| compound | method | remark | Allen–Feldman thermal conductivity κ_AF at T = 100 K [W/(m K)] | Allen–Feldman thermal conductivity κ_AF at T = 150 K [W/(m K)] | Allen–Feldman thermal conductivity κ_AF at T = 200 K [W/(m K)] | Allen–Feldman thermal conductivity κ_AF at T = 250 K [W/(m K)] | Allen–Feldman thermal conductivity κ_AF at T = 400 K [W/(m K)] | Allen–Feldman thermal conductivity κ_AF at T = 500 K [W/(m K)] |
|---|---|---|---|---|---|---|---|---|
| glassy (SiO2)0.66(MgO)0.2(GeO2)0.14 | r²SCAN+rVV10 | a learned potential made the glass; the cells have voids; this method failed its lab check; its conductivities tend to be low | 0.450 | 0.614 | 0.723 | 0.799 | 0.929 | 0.976 |